{"formula": "SrLa2TeO7", "sg": "Cmcm", "xc": "HSE06 hybrid DFT", "total magnetic moment per formula unit [μB]": 0.00}
{"formula": "NaCa2", "sg": "P-3m1", "xc": "r2SCAN meta-GGA", "total magnetic moment [μB/formula unit]": 0.00}
{"formula": "Mg3HgS4", "sg": "P-43m", "xc": "r2SCAN meta-GGA", "total magnetic moment per formula unit [μB]": 0.00}
{"formula": "Pb2FeMoO6", "sg": "P4/mmm", "xc": "r2SCAN meta-GGA", "remark": "doubtful; another spin order may be lower", "magnetic moment [μB per formula unit]": 4.00}
{"formula": "CdZn4S5", "sg": "I-4", "xc": "GGA-PBE", "magnetic moment [μB/formula unit]": 0.00}
{"formula": "beryllium molybdate (BeMoO4)", "sg": "I-4", "xc": "r2SCAN+U", "total spin moment [μB per formula unit]": 0.00}
{"formula": "CoPd3Ni4", "sg": "P4/mmm", "xc": "MS-PBEl", "remark": "another spin order may be lower", "net magnetic moment [μB per formula unit]": 6.14}
{"formula": "PbSbO2I", "sg": "Cmcm", "xc": "HSE06 hybrid DFT", "total spin moment [μB/formula unit]": 0.00}
{"formula": "AlTiBO5", "sg": "Pnnm", "xc": "r2SCAN+U", "total spin moment [μB per formula unit]": 0.00}
{"formula": "C15 ZrFe2", "sg": "Fd-3m", "xc": "r2SCAN+D4", "magnetic moment per formula unit [μB]": 3.5}
{"formula": "HfZnMn", "sg": "I4mm", "xc": "TM", "magnetic moment [μB/formula unit]": 0.00}
{"formula": "rock-salt gadolinium monoxide", "xc": "r2SCAN meta-GGA", "magnetic moment [μB per formula unit]": 0.00}